Computed values

CHGNet 0.3.0 (machine-learned potential) gives SnGeSi6 (Pm) a unit cell volume of 180.5 Å³, a number of formula units Z of 1 and a volume per atom of 22.56 Å³.
PBE predicts that CsInBrF2 (Imm2) has a unit cell volume of 565.6 Å³ and a number of atoms in the cell of 20.
BEEF-vdW predicts that YTiBr2Cl4 (P1) has a unit cell volume of 248.6 Å³, a number of formula units Z of 1 and a volume per atom of 31.08 Å³.
r2SCAN gives BaCoS2O8 (C2/m) a unit cell volume of 331.3 Å³ and a number of formula units Z of 2.